## BiMnK [P4/nmm]
r2SCAN+rVV10 results
volume of the conventional unit cell (6 atoms): 183.6 Å³
volume per atom: 30.60 Å³

## LaCrGe2 [Cmcm]
DFT-PBE results
cell volume (16 atoms): 348.5 Å³

## C38-type AlMnGe
DFT-r2SCAN results
conventional cell volume: 88.94 Å³
number of formula units Z: 2
volume per atom: 14.82 Å³

## CuCdF4 [I4/mcm]
DFT-r2SCAN results
cell volume: 292.1 Å³
number of formula units Z: 4

## InAl2GaP2Bi2 [Amm2]
DFT-HSE06 results
cell volume (16 atoms): 432.5 Å³

## WNb3Se8 [Cm]
r2SCAN+D4 results
unit cell volume (Z = 2): 530.4 Å³
volume per atom: 22.10 Å³

## Cr2MnO8 [P-3]
r2SCAN+U+rVV10 results
unit cell volume (Z = 1): 141.6 Å³
volume per atom: 12.87 Å³

## KNa2At3 [P-3m1]
TM results
unit cell volume: 231.6 Å³
number of formula units Z: 1
volume per atom: 38.61 Å³

## In2CdTe2Se2 [C2]
PET-OMAD-S (machine-learned potential) results
unit cell volume (14 atoms): 440.3 Å³
volume per atom: 31.45 Å³

## AlMn3C [Pm-3m]
PET-OMat-S (machine-learned potential) results
cell volume (5 atoms): 54.80 Å³

## GaNiCoTi [F-43m]
DFT-PBEsol results
unit cell volume: 193.3 Å³
number of formula units Z: 4

## In3Pd3Pt3Sc2Zr [Imm2]
r2SCAN+D3(BJ) results
unit cell volume: 415.9 Å³
number of formula units Z: 2

## Li11Sr2N5 [Cmmm]
DFT-r2SCAN results
volume of the unit cell: 480.2 Å³
number of formula units Z: 2

## GaAl2InAs2Sb2 [Pm]
PET-OMAD-S (machine-learned potential) results
unit-cell volume: 216.7 Å³
number of formula units Z: 1

## HgMgTe2 [I-42d]
r2SCAN+rVV10 results
volume of the unit cell: 544.5 Å³
number of formula units Z: 4

## PdNi2 [P63/mmc]
PET-OMat-S (machine-learned potential) results
unit cell volume (6 atoms): 76.10 Å³
volume per atom: 12.68 Å³